- Al$_{2}$Mg in P6$_{3}$/mmc, no. 194: DFT-r2SCAN energy above hull (E$_{hull}$) 0.0 meV per atom, cohesion energy 2.98 eV/atom, DOS at the Fermi level 0.35 per eV per atom, unenhanced Sommerfeld coefficient γ 2.49 mJ/(mol K²), mass density 2.36 g cm⁻³